## D019 Ti3In
anisotropic Eliashberg theory in r²SCAN results
superconducting temperature by anisotropic Eliashberg theory in r2SCAN, with any correction for spin-orbit coupling: 0.0 K

## Ho4GaGe3 (Pmm2)
anisotropic Eliashberg theory in r²SCAN results
superconducting temperature by anisotropic Eliashberg theory in r2SCAN, with any correction for spin-orbit coupling: 0.0 K

## In3S4 (C2/m), spin-orbit: if heavy
anisotropic Eliashberg theory in r²SCAN results
superconducting temperature by anisotropic Eliashberg theory in r2SCAN, with any correction for spin-orbit coupling: 3.0 K

## Mg3B5C (Cmmm)
anisotropic Eliashberg theory in r²SCAN results
superconducting temperature by anisotropic Eliashberg theory in r2SCAN, with any correction for spin-orbit coupling: 25.2 K